First-principles data

Crystal & Space group & Case & Method & Remark & Result \\
\hline
triclinic Mg2Zn4Ga3 & P-1 & - & r²SCAN & - & C45 0.2 GPa; C46 0.4 GPa; C56 3.9 GPa \\
tetragonal Ru2IrGa4 & I4/mmm & - & r²SCAN & - & C11 320 GPa; C12 131 GPa; C13 135 GPa; C33 312 GPa; C44 105 GPa; C66 98.3 GPa \\
orthorhombic SrAg7Al5 & Imm2 & - & r²SCAN & - & shear modulus 34.1 GPa; Young's modulus of elasticity 90.6 GPa; ν 0.33; volumetric mass density 6.91 g/cc; B 87.6 GPa; universal anisotropy index A^U 0.70 \\
YC2 contact on diamond(111) & - & - & r²SCAN & - & interface energy per unit area 3.07 J/m2 \\
rhombohedral Hf2Ta3Nb2C7 & R-3m & - & r²SCAN & - & ΔHf -0.86 eV/atom \\
orthorhombic K3TbGe3O8(OH)2 & Pnma & - & r2SCAN shifted to the HSE06 gap & 4f levels left out & direct absorption onset at α = 1 μm⁻¹ 5.83 eV; calculated absorption edge offset above Eg 0.22 eV; direct absorption onset at α = 10 μm⁻¹ 6.58 eV; 589 nm absorption coefficient due to k-conserving transitions 0.00 per μm; limiting efficiency of a 0.5-micrometre-thick solar cell based on the direct absorption spectrum 0.0 % \\
orthorhombic FeI2F2 & Cmmm & - & r2SCAN+U+rVV10 & - & principal component of the electric field gradient at the fluorine site 6.36 ×10²¹ V/m²; quadrupole asymmetry parameter for fluorine 0.01 \\
triclinic BaAgPdF6 & P1 & - & r2SCAN and HSE06 & signs depend on the cell's orientation & piezoelectric constant d11 2.5 pC/N; piezoelectric constant d12 -3.9 pC/N; piezoelectric constant d13 -1.9 pC/N; piezoelectric constant d14 0.9 pC/N; piezoelectric constant d15 2.7 pC/N; piezoelectric constant d16 5.2 pC/N \\
TiO2(B) & C2/m & T = 300 K & r²SCAN & - & median MFP of heat-carrying phonons 44 nm; median group speed of heat-conducting phonon modes 3.8 km/s; median lifetime of heat-carrying phonons 8.7 ps \\
trigonal CdBiSb & P3m1 & - & r2SCAN+rVV10 & - & unscreened free-carrier plasma energy ħω_p 6.10 eV; smallest principal Drude plasma energy ħω_p 5.96 eV; position of the lowest plasmon resonance 12.63 eV; plasmonic quality factor −ε1/ε2 at 633 nm 0.89; opaque-surface solar absorptance α_sol 20 %; visible light transmission (VLT) through a 10 nm film 15 % \\
tetragonal PtPdZn & I4mm & - & PET-OMat-S (machine-learned potential) & - & bulk elastic modulus 170 GPa \\
AlxGa1−xN (x = 0.8125)/AlxGa1−xN (x = 0.9375) (substrate: AlN(0001)) & - & - & HSE06 + SOC & - & conduction band step from Al0.8125Ga0.1875N to Al0.9375Ga0.0625N 0.245 eV; calculated Eg(Al0.8125Ga0.1875N) 5.18 eV; calculated Eg(Al0.9375Ga0.0625N) 5.47 eV \\
orthorhombic V2Pd6Au & Fmmm & - & r2SCAN + SOC & - & magnetic anisotropy energy density 0.90 MJ/m³; magnetocrystalline anisotropy (MCA) 0.38 meV per magnetic atom \\
Pnnm OsAs2(010) covered by Cmc2_1 Zn2PN3(100) & - & - & r2SCAN+rVV10 & - & work of separation (WoS) 0.966 J/m2; minimum interfacial distance 1.95 Å; dipole potential step across the interface -0.746 eV \\
orthorhombic SrCaSn2O6 & Pmn2_1 & T = 300 K & r²SCAN & - & single-grain lattice thermal conductivity κl (a axis, 100 nm grain) 3.3 W m-1 K-1; κL along b in a single 100 nm grain 3.4 W m-1 K-1; c-axis κph within one 100 nm crystallite 3.3 W m-1 K-1 \\
hexagonal BaZrZn4 & P6/mmm & - & r²SCAN & - & ρλ along the worst axis 48.5 ×10⁻¹⁶ Ω m² \\